DFT results

| formula | symmetry | system | method | remark | result |
|---|---|---|---|---|---|
| AgIn2PSe2 | #119 | Ag vacancy, growth conditions giving the lowest defect formation energy | r²SCAN+rVV10 with HSE06 band edges | - | formation energy at the VBM for charge state +1 1.50 eV; formation energy at the VBM for charge state 0 0.95 eV; formation energy at the VBM for charge state -1 1.01 eV |
| ordered Mg0.75Zn0.25O | #65 | O vacancy, 4h site at (0.25, 0, 0.5), under the most favorable growth conditions for the defect | r²SCAN with HSE06 band edges | further charges may be stable | formation energy at the VBM for charge state +2 -3.11 eV; formation energy at the VBM for charge state +1 -0.41 eV; formation energy at the VBM for charge state 0 2.75 eV |
| Sr4Bi2O9 | P21/c | Bi on Sr's site, site 4e at 0.16 0.0 0.67, in equilibrium with the phases into which the crystal would decompose | r²SCAN with HSE06 band edges | further charges may be stable | formation energy at the VBM for charge state +3 -5.14 eV; formation energy at the VBM for charge state +1 -2.04 eV |
| ordered CuGaSe1.5S0.5 | #5 | Se vacancy, at (0, 0.74, 0) on Wyckoff site 2a, growth optimized to form this defect | r²SCAN with HSE06 band edges | further charges may be stable | formation energy at the VBM for charge state +2 1.51 eV; formation energy at the VBM for charge state +1 2.57 eV; formation energy at the VBM for charge state 0 1.86 eV; formation energy at the VBM for charge state -1 3.27 eV; formation energy at the VBM for charge state -2 4.54 eV |
| rhombohedral BiI3 | - | interstitial Bi, equilibrated with the crystal's decomposition phases | r²SCAN+rVV10 with HSE06 band edges | further charges may be stable | formation energy at the VBM for charge state +3 -3.81 eV; formation energy at the VBM for charge state +2 -1.88 eV; formation energy at the VBM for charge state +1 0.07 eV; formation energy at the VBM for charge state 0 1.88 eV; formation energy at the VBM for charge state -1 3.41 eV |
| Ba3MgNb2O9 | #164 | N on the O site, crystallographic site 3e at (0.5, 0, 0), synthesis conditions most favoring the defect | r²SCAN with HSE06 band edges | - | formation energy at the VBM for charge state 0 2.06 eV; formation energy at the VBM for charge state -1 3.83 eV |
| BiSnSbO6 | #163 | Si on the Sb site, growth conditions giving the lowest defect formation energy | r²SCAN with HSE06 band edges | further charges may be stable | formation energy at the VBM for charge state +1 3.48 eV; formation energy at the VBM for charge state 0 2.55 eV; formation energy at the VBM for charge state -1 3.15 eV |
| Ga2GeO5 | #63 | Fe on the Ga site, growth conditions giving the lowest defect formation energy | r²SCAN with HSE06 band edges | further charges may be stable | formation energy at the VBM for charge state +2 -2.69 eV; formation energy at the VBM for charge state +1 -1.50 eV; formation energy at the VBM for charge state -1 4.21 eV |
| BaAgSb | #194 | La on the Ba site, growth conditions giving the lowest defect formation energy | r²SCAN+rVV10 with HSE06 band edges | - | formation energy at the VBM for charge state +1 0.47 eV; formation energy at the VBM for charge state -1 1.53 eV |
| ordered MgSe0.75S0.25 | #31 | Er on the Mg site, 4b position, fractional coordinates 0.24, 0.67, 0.0, optimal growth conditions for forming the defect | r²SCAN+rVV10 with HSE06 band edges | further charges may be stable | formation energy at the VBM for charge state +1 -1.83 eV; formation energy at the VBM for charge state 0 1.62 eV; formation energy at the VBM for charge state -1 6.06 eV |
| defect chalcopyrite ZnGa2Se4 | - | Ga vacancy, 2b position, fractional coordinates 0, 0, 0.5, optimal growth conditions for forming the defect | r²SCAN with HSE06 band edges | further charges may be stable | formation energy at the VBM for charge state +3 1.19 eV; formation energy at the VBM for charge state +2 1.29 eV; formation energy at the VBM for charge state +1 1.84 eV; formation energy at the VBM for charge state 0 2.83 eV; formation energy at the VBM for charge state -1 3.38 eV; formation energy at the VBM for charge state -2 4.58 eV |
| pre-perovskite PbTiO3 | - | O vacancy, 8h site at (0.26, 0.55, 0), under the most favorable growth conditions for the defect | r²SCAN with HSE06 band edges | - | formation energy at the VBM for charge state +2 -3.24 eV; formation energy at the VBM for charge state +1 -0.52 eV; formation energy at the VBM for charge state 0 2.29 eV; formation energy at the VBM for charge state -1 5.45 eV |
| ordered W0.5Mo0.5TeSe | #187 | W vacancy, growth conditions giving the lowest defect formation energy | r²SCAN+rVV10 with HSE06 band edges | further charges may be stable | formation energy at the VBM for charge state -1 4.98 eV; formation energy at the VBM for charge state -2 5.33 eV; formation energy at the VBM for charge state -3 6.76 eV |
| 15R-ZnS | #160 | Al on the Zn site, at (0, 0, 0.27) on Wyckoff site 3a, growth optimized to form this defect | r²SCAN with HSE06 band edges | further charges may be stable | formation energy at the VBM for charge state +1 -1.98 eV; formation energy at the VBM for charge state 0 1.41 eV; formation energy at the VBM for charge state -1 5.18 eV |
| CaZnOS | #186 | O-on-S antisite, growth conditions giving the lowest defect formation energy | r²SCAN with HSE06 band edges | - | formation energy at the VBM for charge state -1 4.61 eV; formation energy at the VBM for charge state -2 7.90 eV |
| InGa2N3 | Cmc21 | In vacancy, in equilibrium with the phases into which the crystal would decompose | r²SCAN with HSE06 band edges | further charges may be stable | formation energy at the VBM for charge state +3 4.09 eV; formation energy at the VBM for charge state +2 4.77 eV; formation energy at the VBM for charge state +1 5.47 eV; formation energy at the VBM for charge state 0 6.03 eV; formation energy at the VBM for charge state -1 7.28 eV; formation energy at the VBM for charge state -2 8.81 eV |